Calculated properties

A native Y interstitial in Y6SeO12 (space group R-3) (in equilibrium with the phases into which the crystal would decompose) was studied in r2SCAN with HSE06 band edges (remark: further charges may be stable), where its ΔE_f(q = +3) with the Fermi energy at the VBM equals -0.14 eV, its ΔE_f(q = +2) with the Fermi energy at the VBM equals 0.90 eV and its ΔE_f(q = +1) with the Fermi energy at the VBM equals 1.71 eV. Ti2Mn2IrPtAl2 (space group P-4m2) was studied in r2SCAN meta-GGA, where its volume scaling exponent of the magnetic moment equals 0.95 and its bulk modulus equals 180 GPa. Within r2SCAN meta-GGA, W2Mo9 (space group C2/m) (remark: metallic, and in good metals electrons carry most of the heat) is found to have a bulk modulus divided by modulus of rigidity of 2.13, a longitudinal elastic wave velocity (v_l) of 6.22 km/s, a speed of sound (transverse waves) of 3.34 km/s, an average sound velocity of 3.73 km/s, a Debye temperature θ_D of 444 K and an amorphous limit of the lattice thermal conductivity of 1.1 W/(m·K). Within r2SCAN meta-GGA, Pr2BiO2 (001) (space group I4/mmm) (terminated by half a plane of Bi over Pr) is found to have an E_vac − E_F of 5.3 eV.